First-principles data

PET-OMat-S (machine-learned potential) gives In$_{2}$NiAgAu$_{2}$ (C2, no. 5) a conventional cell volume (Z = 2) of 225.7 Å³.
GGA-PBEsol predicts that KRbAu2 (P4/mmm) has a unit cell volume of 122.9 Å³ and a number of atoms in the cell of 4.
GGA-PBEsol gives InSb (P4/mmm) a cell volume of 53.04 Å³ and a number of formula units Z of 1.
GGA-PBEsol gives Mg$_{4}$RbSb$_{3}$ (P4/mmm, no. 123) a cell volume (Z = 1) of 244.6 Å³ and a volume per atom of 30.58 Å³.
PET-OMat (a learned potential that was trained on PBE), at its own relaxed structure and not DFT's gives B2 GaRh a unit-cell volume (2 atoms) of 28.06 Å³.
r²SCAN gives Cu$_{5}$In$_{3}$O$_{4}$ (C2, no. 5) a volume of the unit cell (Z = 2) of 397.6 Å³ and a volume per atom of 16.57 Å³.
r2SCAN+rVV10 predicts that Ga$_{4}$Sb$_{3}$As (P-43m, no. 215) has a cell volume V of 215.2 Å³, a number of formula units Z of 1 and a volume per atom of 26.90 Å³.
r2SCAN+rVV10 gives Zr$_{3}$Rb$_{4}$Te$_{16}$ (C2/c, no. 15) a unit cell volume of 3304 Å³ and a number of atoms in the cell of 92.
HSE06+D3(BJ) predicts that SiGeBi$_{2}$Te$_{6}$ (P31m, no. 157) has a cell volume of 311.2 Å³ and a number of atoms in the cell of 10.
PET-MAD-S 1.6 (machine-learned potential) predicts that ThY$_{3}$N$_{4}$ (Pm-3m, no. 221) has a volume of the conventional unit cell of 123.3 Å³ and a number of atoms in the cell of 8.
MACE-MPA-0 (machine-learned potential) gives CdZnBe$_{2}$O$_{4}$ (Pm, no. 6) a conventional cell volume of 81.33 Å³ and a number of formula units Z of 1.
r2SCAN+rVV10 gives RuIn2Sn2 (C2/m) a cell volume of 455.2 Å³, a number of atoms in the cell of 20 and a volume per atom of 22.76 Å³.
GGA-PBEsol predicts that germanium diselenide (Pbcn, no. 60) has a volume of the conventional unit cell of 272.6 Å³ and a number of atoms in the cell of 12.
CHGNet 0.3.0 (machine-learned potential) gives MoCs$_{2}$OF$_{5}$ (I4mm, no. 107) a cell volume V (Z = 2) of 407.0 Å³.
GGA-PBEsol predicts that Ga$_{2}$AlLi$_{3}$O$_{6}$ (C2/m, no. 12) has a unit cell volume (Z = 2) of 206.6 Å³.
SevenNet-0 (machine-learned potential) gives Y$_{2}$CaO$_{2}$ (I4/mmm, no. 139) (remark: doubtful: it relaxed to a cell whose proportions differ from the given one's by over 8%) a unit cell volume (10 atoms) of 245.9 Å³.
r²SCAN gives ZnCdHg$_{2}$S$_{4}$ (P222$_{1}$, no. 17) a unit cell volume (32 atoms) of 770.2 Å³ and a volume per atom of 24.07 Å³.
HSE12 gives W$_{5}$Ta$_{3}$ (Im-3m, no. 229) a unit cell volume of 263.1 Å³, a number of formula units Z of 2 and a volume per atom of 16.45 Å³.
mBEEF gives AlY$_{2}$CaO (P4/mmm, no. 123) a volume of the conventional unit cell (Z = 1) of 108.0 Å³.
PET-OMAD-S+D3(BJ) (machine-learned potential) gives Bi$_{2}$SSe$_{2}$ (R-3m, no. 166) a conventional cell volume (hexagonal axes) of 384.7 Å³, a number of formula units Z of 3 and a volume per atom of 25.65 Å³.
r2SCAN+rVV10 gives RuAsSe (P2$_{1}$/c, no. 14) a unit-cell volume (12 atoms) of 211.7 Å³.
HSE predicts that lead metastannate (Cmcm, no. 63) has a unit cell volume (Z = 4) of 284.0 Å³.
PET-OMAD-S (machine-learned potential) predicts that dicopper tin trisulfide (Imm2, no. 44) has a cell volume (12 atoms) of 234.2 Å³.
r2SCAN+rVV10 predicts that RuHgCu$_{2}$Se$_{4}$ (R-3m, no. 166) has a cell volume (hexagonal axes) of 516.5 Å³, a number of formula units Z of 3 and a volume per atom of 21.52 Å³.